DFT results

1. Ir₃Sc₃Ge₂B in P6̄2m, no. 189: anisotropic Eliashberg theory in r²SCAN r2SCAN superconducting critical temperature from the anisotropic Eliashberg equations 1.5 K